{"compound": "Zr5Ir3B", "space_group": "P63/mcm", "method": "GGA-PBEsol", "volume of the conventional unit cell [Å³]": 310.3, "number of formula units Z": 2, "volume per atom [Å³]": 17.24}
{"compound": "Al2CS", "space_group": "R-3m", "method": "r²SCAN", "unit cell volume (hexagonal axes, 24 atoms) [Å³]": 381.8, "volume per atom [Å³]": 15.91}